DFT results

| compound | space group | theory | remark | result |
|---|---|---|---|---|
| Cs4SnS3H6Se3 | R3c | DFT-HSE06 | - | cell volume (hexagonal axes) 3363 Å³; number of formula units Z 6 |
| Al3NiCuIrY3 | P-62m | DFT-r2SCAN | - | conventional cell volume (Z = 2) 341.0 Å³ |
| Fe6In2SnSb | P-6m2 | DFT-PBEsol | - | unit cell volume 158.7 Å³; number of formula units Z 1 |
| IrYSi3 | I4mm | DFT-r2SCAN | - | cell volume V (Z = 2) 170.7 Å³; volume per atom 17.07 Å³ |
| CoAlO3 | P21/c | DFT-r2SCAN | - | unit cell volume 169.6 Å³; number of formula units Z 4 |
| rock-salt silver monochloride | - | PET-OMAD-S+D3(BJ) (machine-learned potential) | - | volume of the conventional unit cell 154.6 Å³; number of formula units Z 4 |
| VTaGe | Fmmm | DFT-PBEsol | - | unit cell volume (Z = 8) 366.8 Å³ |
| Fe3Mn | P2/m | DFT-PBEsol | - | unit-cell volume (4 atoms) 42.91 Å³; volume per atom 10.73 Å³ |
| Heusler FeRu2Si | - | DFT-PBEsol | - | volume of the unit cell 200.9 Å³; number of atoms in the cell 16 |
| Al4CO3S | Cmc21 | DFT-r2SCAN | - | volume of the conventional unit cell (36 atoms) 492.5 Å³ |
| RbCl3 | R-3m | DFT-HSE06 | - | cell volume V (hexagonal axes, Z = 3) 534.0 Å³ |
| LiClO4·H2O | C2/c | DFT-r2SCAN | - | cell volume (Z = 8) 724.3 Å³; volume per atom 10.06 Å³ |
| B2 FeRh | Pm-3m | AM05 | - | volume of the conventional unit cell 25.97 Å³; number of formula units Z 1 |
| AuAgNa4 | P4/mcc | DFT-r2SCAN | - | unit-cell volume 307.9 Å³; number of formula units Z 2 |
| Cs2GeCl5I | I4mm | r2SCAN+D3(BJ) | - | conventional cell volume (Z = 2) 576.4 Å³ |
| Mo2NbSe2Te4 | P3m1 | r2SCAN+rVV10 | - | unit cell volume (9 atoms) 226.5 Å³; volume per atom 25.17 Å³ |
| MnCrO3 | R-3 | MACE-MPA-0 (machine-learned potential) | - | unit cell volume (hexagonal axes) 317.2 Å³; number of formula units Z 6 |
| Cs2SeCl2Br4 | I4/mmm | DFT-HSE06 | - | unit-cell volume (Z = 2) 643.3 Å³ |
| PbO (plumbous oxide) | P6_3mc | r2SCAN+rVV10 | - | unit cell volume 84.39 Å³; number of atoms in the cell 4 |
| Th2LaPS4 | P2_12_12_1 | r2SCAN+rVV10 | - | unit cell volume 755.8 Å³; number of formula units Z 4; volume per atom 23.62 Å³ |
| ZnSiN2 (zinc silicon nitride) | P3m1 | vdW-DF-cx | - | unit cell volume 42.41 Å³; number of formula units Z 1; volume per atom 10.60 Å³ |
| BaTiIrO6 | P312 | DFT-r2SCAN | - | unit cell volume (9 atoms) 134.5 Å³ |
| GaCo3C | Pm-3m | DFT-r2SCAN | - | unit cell volume 51.80 Å³; number of atoms in the cell 5 |
| ScLiSi | P-62m | DFT-r2SCAN | - | volume of the conventional unit cell (Z = 3) 153.7 Å³; volume per atom 17.08 Å³ |
| SrSiV2O8 | P-3 | DFT-PBEsol | - | unit cell volume 159.1 Å³; number of formula units Z 1; volume per atom 13.26 Å³ |
| Mn2NbV3 | P4/mmm | DFT-r2SCAN | - | cell volume (Z = 1) 78.27 Å³ |
| PbCu3 | Pmmn | PET-OMat-S (machine-learned potential) | doubtful: it relaxed to a cell whose proportions differ from the given one's by over 8% | unit cell volume 129.0 Å³; number of atoms in the cell 8; volume per atom 16.13 Å³ |
| YSc4N5 | C2/m | DFT-PBEsol | - | unit cell volume (Z = 2) 236.5 Å³; volume per atom 11.83 Å³ |
| TlRbSiSe3 | P1 | DFT-PBEsol | - | unit cell volume (12 atoms) 366.0 Å³; volume per atom 30.50 Å³ |
| BiSnSbS4 | I-4m2 | PET-MAD-S 1.6 (machine-learned potential) | - | conventional cell volume 358.0 Å³; number of atoms in the cell 14 |
| WNb3Te8 | Imm2 | rev-vdW-DF2 | - | volume of the conventional unit cell (24 atoms) 631.4 Å³ |
| MgKSb | P4/nmm | PET-OMat-S (machine-learned potential) | - | volume of the conventional unit cell (6 atoms) 195.7 Å³ |